formula & symmetry & system & functional & remark & result & experimental value \\
\hline
Pd5Ge & C2/m & - & r2SCAN & - & elastic constant (C46) 10.9 GPa & - \\
(10$\bar{1}$0) hexagonal LuPdAl surface & P$\bar{6}$2m, No. 189 & 6.2 Å film & HSE06 & - & work function 3.10 eV & - \\
Ca4AgAuN & Cmcm & - & r2SCAN & - & absorption of a small sphere in water (400 to 700 nm) 33 μm²/μm³; absorption of a small sphere in water (700 to 1350 nm) 8.0 μm²/μm³ & - \\
tetragonal CoFeCrO$_4$ & P4$_1$22, No. 91 & - & r²SCAN+U shifted to the HSE06 gap & - & refractive index at long wavelengths 2.16; electronic permittivity 4.67; refractive index at 589 nm 2.25; birefringence at long wavelengths 0.018; birefringence at 589 nm 0.026; Abbe number 17 & - \\
monoclinic Ta$_2$PdS$_6$ & C2/m, No. 12 & $\mathrm{Zr_{Ta}}$, 1 in 6 & MS1 & doubtful: it includes the strain energy of another functional's geometry & substitution energy -1.01 eV & - \\
cubic RhCd & P2$_1$3, No. 198 & - & HSE06 & - & density of states within about 0.2 eV of the Fermi level 0.650 states/eV per atom & - \\
(010) monoclinic CsTlTeSe$_2$ surface & C2/m, No. 12 & 8.1 Å film & HSE06 & - & surface ionization energy 4.12 eV & - \\
ScMo2In4 & I4/mmm & - & MACE-MPA-0 (machine-learned potential) & - & elastic constant C44 31.18 GPa; highest zone-centre vibration of the computed cell 191.2 cm⁻¹; Poisson's ratio (Hill average) 0.345 & - \\
(010) orthorhombic NbVW$_2$S$_8$ surface & Pmm2, No. 25 & top layer 2 S, then VW & r²SCAN+rVV10 & - & work function 6.08 eV & - \\
monoclinic Nb$_{10}$GaGe & C2/m, No. 12 & - & r2SCAN & - & volume 17.5 Å³ per atom & - \\
monoclinic Cs$_2$Ga$_2$TaVO$_9$ & P2$_1$/m, No. 11 & temperature: 300, mass of: V, mass: 74.9 & Boltzmann equation in PET-MAD, on a structure that the potential relaxed and DFT didn't, with V's mass set to 74.9 & - & share of the lattice thermal conductivity that is tunnelling between modes at 300 K by the Boltzmann equation in a learned potential, with one element's mass changed 30.81 %; share of the heat-carrying phonons' scattering that is by four-phonon collisions at 300 K by the Boltzmann equation in a learned potential, with one element's mass changed 18.2 %; free path beyond which half of the heat is carried at 300 K by the Boltzmann equation in a learned potential, with one element's mass changed 7.2 nm; lattice thermal conductivity along a at 300 K by the Boltzmann equation in a learned potential, with one element's mass changed 1.08 W/(m K); lattice thermal conductivity along b at 300 K by the Boltzmann equation in a learned potential, with one element's mass changed 1.32 W/(m K); lattice thermal conductivity along c at 300 K by the Boltzmann equation in a learned potential, with one element's mass changed 1.15 W/(m K) & - \\
cubic EuMg$_2$La & Fm$\bar{3}$m, No. 225 & - & PET-OMat-S (machine-learned potential) & - & shear modulus (Hill average) 13.89 GPa; Young's modulus (Hill average) 35.53 GPa; elastic constant C11 32.68 GPa; elastic constant C12 23.92 GPa; elastic constant C44 28.53 GPa; Poisson's ratio (Hill average) 0.279 & - \\
tetragonal LaPdGe$_3$ & I4mm, No. 107 & - & r2SCAN & - & nearest neighbours (Pd–Ge) 2.47 Å; nearest neighbours (La–Ge) 3.28 Å & - \\
orthorhombic CaMgTi$_4$O$_{10}$ & Amm2, No. 38 & - & r2SCAN & - & hole mass (harmonic mean over directions) 2.406 m_e & - \\
triclinic C$_2$H$_{12}$FeN$_{10}$O$_6$ & P$\bar{1}$, No. 2 & - & r²SCAN+rVV10 & may be too low, without LO-TO splitting & highest phonon frequency 3344 cm-1 & - \\
Sn4TeS3 & Pm & - & r²SCAN+SOC & - & r2SCAN gap with the coupling 0.56 eV & - \\
rhombohedral K$_2$Be$_2$SnF$_8$ & R$\bar{3}$m, No. 166 & - & HSE06 & - & calculated least direct gap 6.03 eV; calculated band gap with spin-orbit coupling 5.88 eV; calculated least direct gap with spin-orbit coupling 5.96 eV & - \\
Ca2Pd3Ga & R-3m & neutral Ga vacancy, 24-atom cell, from the pure elements & PET-MAD-S 1.6 (machine-learned potential) & - & formation energy 2.37 eV & - \\
α-PbO & - & - & r²SCAN+SOC & - & undoped carriers of each sign (900 K) 1.3e+16 per cm³ & - \\
tetragonal MgTiIrPt & I$\bar{4}$m2, No. 119 & - & MACE-MPA-0 (machine-learned potential) & - & lowest optical phonon at the zone centre (negative if imaginary) 99.47 cm⁻¹ & - \\
monoclinic CaO$_2$ & C2/c, No. 15 & - & r2SCAN & - & mean on site force constant (Ca) 146 N/m; mean on site force constant (O) 190 N/m & - \\
platinum in contact with 3C-SiC(100) & - & - & r²SCAN with HSE06 band edges & this method failed its lab check & electron barrier 0.86 eV; hole barrier 1.36 eV & Pt on SiC (3C): Schottky barrier for electrons 1.35 eV (n-type, after sintering up to 800 C, interface reacted to silicide and carbide) \\
HfTi2S6 & P-31m & - & HSE06+D3(BJ) & - & calculated smallest direct gap 1.603 eV & - \\
trigonal KCaMoF$_6$ & P$\bar{3}$1c, No. 163 & - & r²SCAN+U & - & site moments (Mo) 1.76 μB; site moments (F) 0.03 μB & - \\